Computed values

formula & space group & system & experiment & method & remark & result \\
\hline
Rb₃BaBi₄O₁₂ & P4/mmm & - & - & r²SCAN+rVV10 & - & ρ 7.74 g/cm^3; energy above the lowest-energy combination of other phases 2 meV/atom; cohesive energy 3.97 eV atom⁻¹; N(E_F) 0.05 per eV per atom \\
InBrCl₂ & Cccm & - & - & r²SCAN+rVV10 & - & ρ 3.95 g/cm^3; energy above the lowest-energy combination of other phases 1 meV/atom; cohesive energy 2.97 eV atom⁻¹ \\
melt-quenched amorphous (Al₂O₃)₀.₄₆(SrO)₀.₅₄ & - & - & - & r²SCAN+rVV10 & a learned potential made the glass & mass density 3.546 g/cm^3; tensile modulus 78.767 GPa; average cation coordination number 4.996; mean bond length ⟨d⟩ 2.164 Å; energy of formation -3.247 eV atom⁻¹ \\
amorphous Si oxynitride with 83% N & - & - & - & r²SCAN+rVV10 & a learned potential made the glass & mass density 2.96 g/cm^3 \\
melt-quenched amorphous (SiO₂)₀.₈₁₅(TiO₂)₀.₁₂₇(P₂O₅)₀.₀₅₈ & - & - & - & r²SCAN+rVV10 & a learned potential made the glass & mass density 2.355 g/cm^3; tensile modulus 59.657 GPa; average cation coordination number 4.086; mean bond length ⟨d⟩ 1.643 Å; energy of formation -2.921 eV atom⁻¹ \\
melt-quenched amorphous (HfO₂)₀.₈₀₉(Al₂O₃)₀.₀₆₄(ZrO₂)₀.₁₂₈ & - & - & - & r²SCAN+rVV10 & a learned potential made the glass & mass density 8.54 g/cm^3 \\
CaZrO3 & R3c & - & CaZrO3 (perovskite type, Pnma): density 4.621 g/cm³ (X-ray cell volume) & DFT (r2SCAN) & - & ρ 4.50 g/cm^3; energy above the lowest-energy combination of other phases 12 meV/atom; cohesive energy 6.84 eV atom⁻¹ \\
amorphous Al55Ge40Si5 oxide & - & - & - & r²SCAN+rVV10 & a learned potential made the glass & mass density 3.787 g/cm^3; tensile modulus 105.841 GPa; average cation coordination number 4.569; mean bond length ⟨d⟩ 1.799 Å; energy of formation -2.538 eV atom⁻¹ \\
melt-quenched amorphous (SiO₂)₀.₈₆₄(Sc₂O₃)₀.₁₃₆ & - & - & - & a learned potential & - & mass density 2.457 g/cm^3; total atomic number density 68.497 atoms/nm³; average cation coordination number 4.305 \\
La₂V₂Ge₃ & Cmcm & - & - & DFT (r2SCAN) & - & ρ 6.45 g/cm^3; energy above the lowest-energy combination of other phases 133 meV/atom; cohesive energy 4.70 eV atom⁻¹; N(E_F) 0.45 per eV per atom \\
TiV3CN3 & Pm-3m & - & - & DFT (r2SCAN) & - & ρ 5.943 g/cm^3; average nearest-neighbor distance 2.072 Å; cell length a 4.144 Å; mean bond length between the V site and its 6 nearest neighbours 2.072 Å \\
HgTeSe2 & C2/m & - & - & r²SCAN+rVV10 & - & ρ 7.37 g/cm^3; energy above the lowest-energy combination of other phases 10 meV/atom; cohesive energy 2.29 eV atom⁻¹ \\
Nb₃O₂Te₄ & C2/m & - & - & r²SCAN+rVV10 & - & ρ 6.20 g/cm^3; energy above the lowest-energy combination of other phases 120 meV/atom; cohesive energy 5.19 eV atom⁻¹; N(E_F) 0.34 per eV per atom \\
MgVCo₄Ga₂ & P4/mmm & - & - & DFT (PBEsol) & - & ρ 8.003 g/cm^3; average nearest-neighbor distance 2.453 Å; cell length a 4.029 Å; cell length c 5.758 Å; mean bond length between the Co site and its 14 nearest neighbours 2.641 Å \\
Ca5Al9 & R-3m & - & - & r²SCAN+rVV10 & - & ρ 2.36 g/cm^3; energy above the lowest-energy combination of other phases 14 meV/atom; cohesive energy 3.55 eV atom⁻¹; N(E_F) 0.45 per eV per atom \\
silicon monophosphide & P6̄c2 & - & SiP (Cmc21): density 2.4 g/cm³ (powder) & r²SCAN+rVV10 & - & ρ 2.30 g/cm^3; energy above the lowest-energy combination of other phases 12 meV/atom; cohesive energy 4.34 eV atom⁻¹ \\
melt-quenched amorphous (TiO₂)₀.₇₃₄(Ta₂O₅)₀.₂₆₆ & - & - & - & r²SCAN+rVV10 & a learned potential made the glass & mass density 5.85 g/cm^3 \\
Ba₈HgN₄ & R3̄m & - & - & r²SCAN+rVV10 & - & ρ 5.12 g/cm^3; energy above the lowest-energy combination of other phases 45 meV/atom; cohesive energy 3.51 eV atom⁻¹; N(E_F) 0.25 per eV per atom \\
ordered KAu₂As₀.₅P₀.₅ & C2 & 3 + 3 superlattice & - & DFT (r2SCAN) & - & ρ 6.448 g/cm^3; average nearest-neighbor distance 2.663 Å; cell length a 8.032 Å; b-axis lattice constant 15.15 Å; cell length c 12.97 Å; angle between the a and c axes of the conventional cell 108.0 ° \\
Ti₂ZnAl & P4/mmm & - & - & DFT (PBEsol) & - & ρ 5.11 g/cm^3; energy above the lowest-energy combination of other phases -2 meV/atom; N(E_F) 0.92 per eV per atom \\
TaMo₂O₆ & P4̄2₁m & - & - & r²SCAN+U & - & ρ 7.30 g/cm^3; energy above the lowest-energy combination of other phases 5 meV/atom \\
Cu2InAlSe2S2 & P1 & - & - & DFT (r2SCAN) & - & ρ 4.78 g/cm^3; energy above the lowest-energy combination of other phases 42 meV/atom; cohesive energy 3.82 eV atom⁻¹ \\
TiNiRhCu & F4̄3m & - & - & DFT (r2SCAN) & - & ρ 8.88 g/cm^3 \\
melt-quenched amorphous (La₂O₃)₀.₂₉₇(TiO₂)₀.₄₂(Ta₂O₅)₀.₁₅₂(HfO₂)₀.₁₃ & - & - & - & r²SCAN+rVV10 & a learned potential made the glass & mass density 6.400 g/cm^3; tensile modulus 96.0 GPa; average cation coordination number 6.47; mean bond length ⟨d⟩ 2.236 Å; energy of formation -3.53 eV atom⁻¹ \\